Calculated properties

Task: estimate the PBEsol result for Si: silicon with 2 O and 1 S added, and 1 Si removed, in charge state +2, structure bd18d5.
Answer: energy change from the start -0.66 eV